Computed values

crystal, space group, system, functional, remark, result
monoclinic Na2CeSnSe4, P2/m, -, r²SCAN+rVV10, -, plasma frequency 1.87 eV; rms Fermi velocity 1.73 ×10⁵ m/s; resistivity times mean free path 39.8 ×10⁻¹⁶ Ω m²; lowest plasma frequency 1.13 eV; highest plasma frequency 2.41 eV; resistivity times mean free path along best axis 26.9 ×10⁻¹⁶ Ω m²
orthorhombic RbIBr3, Pmmn, -, r²SCAN+rVV10, -, colour CIELAB (L*) 73; colour CIELAB (a*) -2; colour CIELAB (b*) 3; colour CIELAB (C*) 3
triclinic C16H20FeN14S2, P-1, holes, HSE06 + spin-orbit coupling, "The holes are so heavy that they may hop rather than move in bands, which the calculation assumes", Seebeck coefficient at 900 K (doping 1e+18 per cm³) 771 μV/K; Seebeck coefficient at 900 K (doping 1e+19 per cm³) 572 μV/K; Seebeck coefficient at 900 K (doping 1e+20 per cm³) 373 μV/K; Seebeck coefficient at 900 K (doping 1e+21 per cm³) 168 μV/K
orthorhombic Pb2SnS3, Immm, Imm2 starting structure, HSE06, -, calculated band gap 0.4 eV
a-(SiO2)0.667(B2O3)0.2(K2O)0.133, -, -, r²SCAN+rVV10, a learned potential made the glass; this method failed its lab check; its conductivities tend to be low, Allen-Feldman thermal conductivity at 300 K 0.631 W/(m K); thermal diffusivity at 300 K 0.374 mm²/s
cubic WFe4Pd, F-43m, -, r2SCAN, "metallic, and in good metals electrons carry most of the heat", bulk over shear modulus 1.89; longitudinal sound speed 5.32 km/s; transverse sound speed 2.96 km/s; mean sound speed 3.30 km/s; Debye temperature 421 K; minimum lattice thermal conductivity 1.2 W/(m K)
tetragonal Cs2UOI5, I4mm, -, r²SCAN+U, -, electron density of states mass 21 m_e; effective density of conduction states at 300 K 2.3e+21 per cm³; distance to the next conduction band of its spin 0.00 eV; hole mass 1.3 m_e; hole density of states mass 3.6 m_e; effective density of valence states at 300 K 1.7e+20 per cm³
HfFePtAl, F-43m, "(110) surface, 6.6 Å film", PBEsol, doubtful, density of states within about 0.2 eV of the Fermi level 0.694 states/eV per atom; spin polarisation near the Fermi level -31.69 %; largest spin moment on one atom 1.801 μB
orthorhombic BaCaZnBi2, Cmc2_1, -, r²SCAN+rVV10, -, shear modulus 23.2 GPa; Young's modulus 57.6 GPa; Poisson ratio 0.24; density 6.71 g/cm³; hydrostatic bulk modulus 36.0 GPa; universal anisotropy index 0.65
rhombohedral ordered Zn0.4Cd0.6S0.6Se0.4, R3m, -, MACE-MPA-0 (machine-learned potential), -, shear modulus (Hill average) 16.85 GPa; Young's modulus (Hill average) 45.32 GPa; elastic constant C11 73.36 GPa; elastic constant C12 33.89 GPa; elastic constant C13 32.59 GPa; elastic constant C33 96.57 GPa
orthorhombic Pd2B, Pnnm, -, r2SCAN, -, mean linear thermal expansion (100 K) 5.8 ppm/K; mean linear thermal expansion (200 K) 8.3 ppm/K; mean linear thermal expansion (300 K) 9.5 ppm/K; mean linear thermal expansion (400 K) 10.1 ppm/K; mean linear thermal expansion (500 K) 10.5 ppm/K; mean linear thermal expansion (700 K) 10.8 ppm/K
rhombohedral La2CoPdO6, R-3, -, r²SCAN+U, -, distance to the next valence band of its spin 0.04 eV
monoclinic C8H7N3, P2_1/c, -, r²SCAN+rVV10, -, formation energy 0.0 eV/atom
NaScO2, R-3m, at 12 GPa, HISS, -, density of states within about 0.2 eV of the Fermi level 0.386 states/eV per atom; mean Fermi velocity 1.805 10⁵ m/s
tetragonal Hf3Si2, P4/mbm, -, "r²SCAN, for its lowest face", -, surface energy 2.11 J/m²; work function 3.85 eV
monoclinic C6H24Br2N4O2, P2_1/c, -, r²SCAN+rVV10, -, field gradient Vzz (O) -12.9 ×10²¹ V/m²; field gradient's asymmetry (O) 0.86; quadrupole coupling size (O) 7.97 MHz; highest NQR line (O) 2.16 MHz; field gradient Vzz (Br) -5.29 ×10²¹ V/m²; field gradient's asymmetry (Br) 0.66
Zr2V2SnSi, P4mm, -, r2SCAN, -, nearest neighbours (V–Si) 2.59 Å; nearest neighbours (V–Sn) 2.75 Å; nearest neighbours (Zr–Si) 2.79 Å
monoclinic distrontium divanadate (Sr2V2O7), C2/m, molybdenum atom occupying a vanadium lattice site, r²SCAN with HSE06 band edges, -, zero phonon line (hole capture at charge 0) 3.77 eV; relaxation energy (hole capture at charge 0) 0.74 eV; mean phonon energy (hole capture at charge 0) 92 meV; lower bound on the Huang Rhys factor (hole capture at charge 0) 8.0; classical barrier to nonradiative capture (hole capture at charge 0) 3.13 eV; emission peak if radiative (hole capture at charge 0) 3.03 eV
hexagonal KZnSeF, P6_3mc, -, r2SCAN, -, distance to the next valence band 0.00 eV
monoclinic ordered Sr0.5Ca0.5YSe2, P2/m, -, r²SCAN+rVV10, -, daylight through a 10 nm film 88 %; width of hyperbolic range 0.00 eV; mean interband ε2 from 800 to 2500 nm 3.1
Sr2Ag3Zn4In, P-4m2, -, r2SCAN, -, resistivity times mean free path along worst axis 21.6 ×10⁻¹⁶ Ω m²
amorphous ZrO2, -, "C on O's site, mean over sites", HSE06, this method failed its lab check; a learned potential made the glass, transition level above valence band (+2/0) 3.14 eV; transition level below conduction band (+2/0) 2.07 eV; transition level above valence band (0/-2) 3.20 eV; transition level below conduction band (0/-2) 2.00 eV; transition level above valence band (+1/-2) 3.20 eV; transition level below conduction band (+1/-2) 2.01 eV
monoclinic NbMoSi4, C2/m, -, r²SCAN+D3(BJ)-ATM, -, formation energy -0.5 eV/atom
orthorhombic Ta5Si, Cmmm, -, r2SCAN, -, interband ε2 (0.5 eV) 79; interband ε2 (0.75 eV) 60; interband ε2 (1 eV) 44; interband ε2 (1.25 eV) 40; interband ε2 (1.5 eV) 34; interband ε2 (2 eV) 27
GaN, Pm-3n, (221) surface, r2SCAN, -, surface energy 1.3 J/m2
rhombohedral ScSiSe3, R-3, -, r²SCAN+rVV10 shifted to the HSE06 gap, -, refractive index at long wavelengths 2.68; electronic permittivity 7.20; refractive index at 589 nm 3.07; birefringence at long wavelengths 0.289; birefringence at 589 nm 0.470; onset of direct absorption at 1 per μm 2.16 eV
sodium (110)/hafnium monosilicide (210), -, -, r²SCAN+rVV10, -, work of separation 1.01 J/m²; work of adhesion (at most twice the metal's surface energy) 0.53 J/m²; contact angle 0 degrees; spacing 2.36 Å
a-(Al2O3)0.429(HfO2)0.571, -, -, r²SCAN+rVV10, a learned potential made the glass, mean Born charge (Al) 2.91 e; mean Born charge (Hf) 4.73 e; mean Born charge (O) -2.14 e
rhombohedral Sn3Te4, R-3m, -, "r²SCAN, with independent particles", -, film's extinction coefficient k at 248 nm 2.02; film's refractive index n at 248 nm 0.99
Fe7Ni3, C2/m, -, PBEsol+DMFT at 600 K with a fixed double counting, -, "magnetic ions' share of the states at the poorer edge of the gap by DMFT, taken as 0 if there is no gap or a wide band sets it 0.00 %"
CdI2-type ytterbium diiodide, P-3m1, -, HSE06+BSE, -, binding energy of the lowest direct exciton 0.771 eV; energy of the lowest bright exciton 4.546 eV; refractive index at 589 nm with excitons 2.133
orthorhombic La2YGa4, Immm, -, r2SCAN, -, mean Bader charge (La) 1.19 e; mean Bader charge (Y) 1.67 e; mean Bader charge (Ga) -1.01 e